Li on Zn's site in ZnSeO3 (space group Pnma) (in the growth that favours it most) was studied in r²SCAN with HSE06 band edges (remark: further charges may be stable), where its defect formation enthalpy with the Fermi energy at midgap equals -0.43 eV.

NbZnBa2O6 (space group Fm-3m, #225) was studied in DFT (r2SCAN), where its normalized volume derivative of the magnetic moment, (V/M)(dM/dV) equals 0.68 and its inverse volume compressibility equals 124 GPa.

Within DFT (r2SCAN), Y2PdAu3 (space group Pmm2) is found to have a maximum ρλ over the transport axes of 16.0 ×10⁻¹⁶ Ω m².

Holes in C3H4LiN7O (space group P-1, #2) was studied in r²SCAN+SOC, where its maximum power factor divided by relaxation time at 300 K equals 12 ×10¹⁰ W/(m K² s), its maximum power factor divided by relaxation time at 600 K equals 16 ×10¹⁰ W/(m K² s) and its maximum power factor divided by relaxation time at 900 K equals 18 ×10¹⁰ W/(m K² s).

Within r²SCAN+rVV10, RbLiPuTe3 (space group Cmcm) is found to have a Rb 4p electron count per atom (filled states) of 6.0, an occupied Rb 4p band center relative to the valence band maximum of -10.80 eV, a Pu 6d electron count per atom (filled states) of 2.5, a Pu 5f electron count per atom (filled states) of 5.2, an occupied Pu 5f band center relative to the valence band maximum of -1.36 eV and a Te 5s electron count per atom (filled states) of 1.7.

The neutral Ag vacancy in AgGeTaO5 (space group C2/c, #15) (32-atom supercell, referenced to the pure elements) was studied in r²SCAN+rVV10, where its formation energy equals 1.02 eV.

Within DFT (r2SCAN), YRbSi2O6 (space group C2/c, #15) is found to have a Rb 4p electron count per atom (filled states) of 5.9, an occupied Rb 4p band center relative to the valence band maximum of -8.30 eV, an Y 4d electron count per atom (filled states) of 1.2, an occupied Y 4d band center relative to the valence band maximum of -2.71 eV, a Si 3p electron count per atom (filled states) of 0.9 and an occupied Si 3p band center relative to the valence band maximum of -4.07 eV.

Ca4Po3Te (space group Pm-3m, #221) (+3.6% (001) biaxial strain) was studied in r²SCAN+D3(BJ)-ATM, where its lowest zone-center optical phonon frequency (negative if imaginary) equals 41.92 1/cm, its mean high-frequency relative permittivity equals 6.439 and its long-wavelength refractive index n∞ averaged over polarisation directions equals 2.538.

AlGa2Ta2 (space group C2/c, #15) was studied in DFT (r2SCAN), where its average volume per atom equals 15.8 A^3/atom.

Within rVV10, a sheet of Zr3HfS8 (space group P2/m, #10) (2L) is found to have an energy of cleavage of 0.41 J/m^2.

Ru3Zr2Hf (space group P-3m1, #164) was studied in DFT (r2SCAN), where its compression modulus equals 198 GPa.

Within DFT (r2SCAN), HfSiP (space group P4/nmm, #129) is found to have an imaginary part of the interband dielectric function at 0.5 eV of 23, an imaginary part of the interband dielectric function at 0.75 eV of 21, an imaginary part of the interband dielectric function at 1 eV of 15, an imaginary part of the interband dielectric function at 1.25 eV of 13, an imaginary part of the interband dielectric function at 1.5 eV of 9.4 and an imaginary part of the interband dielectric function at 2 eV of 10.

Ta2ScMgN4 (space group P2/m, #10) was studied in DFT (r2SCAN), where its average volume per atom equals 10.6 A^3/atom.

Within DFT (r2SCAN), Pd2Rh3 (space group R-3m, #166) is found to have a CIE L* of 91, a color coordinate a* of 0.00, a colour coordinate b* of 3 and a C*ab of 3.

Measurements on Ni2P (P-62m) find a density of 7.2 g/cm³ (pycnometry). Ni2P (space group I4/mcm, #140) was studied in DFT (r2SCAN), where its cell parameter a equals 5.035 Å, its volumetric mass density equals 7.145 g cm⁻³ and its mean nearest-neighbour distance equals 2.277 Å.

Ta2Ca2O7 (space group Cmcm, #63) (at 20 GPa) was studied in DFT (PBEsol) (remark: without LO-TO splitting), where its highest Γ-point phonon frequency equals 1020 1/cm.